Computed values

When Mn1 Ru1 Sc1 [Imma, #74] is calculated with r2SCAN, the number of electrons in occupied 3d states per Sc atom is 1.8, the DOS-weighted average of E − EF over occupied Sc 3d states is -1.77 eV, the number of electrons in occupied 3d states per Mn atom is 5.6, the DOS-weighted average of E − EF over occupied Mn 3d states is -2.88 eV, the number of electrons in occupied 4d states per Ru atom is 7.5 and the DOS-weighted average of E − EF over occupied Ru 4d states is -2.41 eV. We ran r2SCAN on Pt2 Ru1 Ta1 [P4/mmm, #123] and found that its number of electrons in occupied 5d states per Ta atom is 3.8, its DOS-weighted average of E − EF over occupied Ta 5d states is -3.84 eV, its number of electrons in occupied 4d states per Ru atom is 7.4, its DOS-weighted average of E − EF over occupied Ru 4d states is -2.74 eV, its number of electrons in occupied 5d states per Pt atom is 8.8 and its DOS-weighted average of E − EF over occupied Pt 5d states is -4.43 eV. We ran r2SCAN on Sr2Rh2Cd [Immm] and found that its number of electrons in occupied 4d states per Rh atom is 8.9, its DOS-weighted average of E − EF over occupied Rh 4d states is -1.57 eV, its number of electrons in occupied 4d states per Cd atom is 10 and its DOS-weighted average of E − EF over occupied Cd 4d states is -8.74 eV. We ran r2SCAN on Cu1 La2 Pt4 Sb3 [P-4m2, #115] and found that its number of electrons in occupied 5d states per La atom is 2.2, its DOS-weighted average of E − EF over occupied La 5d states is -2.66 eV, its number of electrons in occupied 4f states per La atom is 0.2, its DOS-weighted average of E − EF over occupied La 4f states is -2.01 eV, its number of electrons in occupied 5d states per Pt atom is 9.1 and its DOS-weighted average of E − EF over occupied Pt 5d states is -3.62 eV. We ran r2SCAN on Ce1 F6 Hg1 [Fm-3m, #225] and found that its number of electrons in occupied 5d states per Ce atom is 1.1, its VBM-referenced center of mass of the occupied Ce 5d partial DOS is -2.65 eV, its number of electrons in occupied 4f states per Ce atom is 0.8, its VBM-referenced center of mass of the occupied Ce 4f partial DOS is -1.62 eV, its number of electrons in occupied 5d states per Hg atom is 9.9 and its VBM-referenced center of mass of the occupied Hg 5d partial DOS is -3.23 eV. When Cs2 P3 [Fmmm, #69] is calculated with r2SCAN+rVV10, the number of electrons in occupied 5p states per Cs atom is 6.0, the VBM-referenced center of mass of the occupied Cs 5p partial DOS is -9.47 eV, the number of electrons in occupied 3p states per P atom is 3.8 and the VBM-referenced center of mass of the occupied P 3p partial DOS is -3.38 eV. When Pd1 Ti1 [P4/mmm, #123] is calculated with r2SCAN, the number of electrons in occupied 3d states per Ti atom is 2.8, the DOS-weighted average of E − EF over occupied Ti 3d states is -1.80 eV, the number of electrons in occupied 4d states per Pd atom is 9.2 and the DOS-weighted average of E − EF over occupied Pd 4d states is -3.85 eV. We ran r2SCAN+rVV10 on Rb3Ce2PaSe6 [C2/m] and found that its number of electrons in occupied 4p states per Rb atom is 6.0, its DOS-weighted average of E − EF over occupied Rb 4p states is -12.72 eV, its number of electrons in occupied 5d states per Ce atom is 1.7, its number of electrons in occupied 4f states per Ce atom is 1.3, its DOS-weighted average of E − EF over occupied Ce 4f states is -0.91 eV and its number of electrons in occupied 6d states per Pa atom is 2.2. We ran r2SCAN on Ga6 Y1 Zr1 [P4/mmm, #123] and found that its number of electrons in occupied 4d states per Y atom is 2.5, its DOS-weighted average of E − EF over occupied Y 4d states is -2.94 eV, its number of electrons in occupied 4d states per Zr atom is 3.3, its DOS-weighted average of E − EF over occupied Zr 4d states is -2.73 eV, its number of electrons in occupied 4s states per Ga atom is 1.1 and its DOS-weighted average of E − EF over occupied Ga 4s states is -6.43 eV. When BaAu2GeTe2S2 [C2] is calculated with r2SCAN+rVV10, the number of electrons in occupied 4p states per Ge atom is 2.3, the number of electrons in occupied 5s states per Te atom is 1.8, the VBM-referenced center of mass of the occupied Te 5s partial DOS is -11.24 eV, the number of electrons in occupied 5p states per Te atom is 4.5, the VBM-referenced center of mass of the occupied Te 5p partial DOS is -2.72 eV and the number of electrons in occupied 3p states per S atom is 4.8. We ran r2SCAN on Ag1 Ga4 Y5 [P4/mmm, #123] and found that its number of electrons in occupied 4p states per Ga atom is 2.2 and its DOS-weighted average of E − EF over occupied Ga 4p states is -2.13 eV. We ran r2SCAN+rVV10 on C14H13NO5 [P-1, #2] and found that its number of electrons in occupied 2p states per N atom is 3.4 and its VBM-referenced center of mass of the occupied N 2p partial DOS is -6.19 eV. We ran r2SCAN+rVV10 on Cs2SnAs2Te6 [P-3] and found that its number of electrons in occupied 4s states per As atom is 1.8, its VBM-referenced center of mass of the occupied As 4s partial DOS is -10.86 eV, its number of electrons in occupied 4p states per As atom is 3.2, its VBM-referenced center of mass of the occupied As 4p partial DOS is -3.42 eV, its number of electrons in occupied 5s states per Te atom is 1.8 and its VBM-referenced center of mass of the occupied Te 5s partial DOS is -10.46 eV. When Ca2 Cu1 Ge4 Mn3 [P-4m2, #115] is calculated with r2SCAN, the number of electrons in occupied 3d states per Mn atom is 5.6, the DOS-weighted average of E − EF over occupied Mn 3d states is -3.19 eV, the number of electrons in occupied 3d states per Cu atom is 9.7, the DOS-weighted average of E − EF over occupied Cu 3d states is -3.34 eV, the number of electrons in occupied 4s states per Ge atom is 1.5 and the DOS-weighted average of E − EF over occupied Ge 4s states is -9.07 eV. We ran r2SCAN on La4 Pd1 Rh1 [P4/mcc, #124] and found that its number of electrons in occupied 5d states per La atom is 2.2, its DOS-weighted average of E − EF over occupied La 5d states is -1.49 eV, its number of electrons in occupied 4f states per La atom is 0.1, its DOS-weighted average of E − EF over occupied La 4f states is -1.64 eV, its number of electrons in occupied 4d states per Rh atom is 8.3 and its DOS-weighted average of E − EF over occupied Rh 4d states is -2.51 eV. We ran r2SCAN on Co1 Ga4 Pd1 Sc2 [Amm2, #38] and found that its number of electrons in occupied 3d states per Sc atom is 1.8, its DOS-weighted average of E − EF over occupied Sc 3d states is -1.95 eV, its number of electrons in occupied 3d states per Co atom is 7.9, its DOS-weighted average of E − EF over occupied Co 3d states is -1.64 eV, its number of electrons in occupied 4d states per Pd atom is 9.2 and its DOS-weighted average of E − EF over occupied Pd 4d states is -3.96 eV.